Simulation summary

With PBEsol with the coupling to phonons, we obtain for V$_{3}$Mo$_{3}$Si$_{2}$ (space group R32) an electronic specific heat coefficient γ of 10.33 mJ/(mol K²).

Calculations on La$_{6}$MgIn (space group Fm-3m) with PBEsol with the coupling to phonons yield an electronic specific heat coefficient γ of 49.54 mJ/(mol K²).

With PBEsol with the coupling to phonons, we obtain for MnP-type palladium monogermanide (space group Pnma) an electronic specific heat coefficient γ of 1.61 mJ/(mol K²).